First-principles data

Formula; Symmetry; Case; Functional; Result
triclinic Ag4S3O3; P1; (100)-plane biaxial strain: -1%; r2SCAN; "cell length a 4.278 Å; b 5.880 Å; unit-cell edge length c 7.250 Å; mass density 5.704 g/cm3; average nearest-neighbor distance 2.113 Å; d_min(Ag–first shell) 1.989 Å"
tetragonal Ta2NbW5; P-4m2; substitutional Sc on the Nb site (ScNb), 1 out of 4; r2SCAN; "cell length a 4.538 Å; unit-cell edge length c 6.439 Å; average distance from the dopant site to its 8 nearest neighbors 2.825 Å; atomic volume change ΔΩ/Ω_0 0.343 %"